First-principles data

| Formula | Symmetry | Method | Result |
|---|---|---|---|
| vacancy-ordered double perovskite Cs₂TeBr₆ | No. 225 | r²SCAN+rVV10 | calculated direct band gap with SOC 2.27 eV |
| BaMgAsF | No. 129 | diffusion Monte Carlo on cohesion (with LDA's fixed nodes, against r²SCAN+rVV10) | cohesive energy correction ΔE_coh from diffusion quantum Monte Carlo -0.21 eV per atom |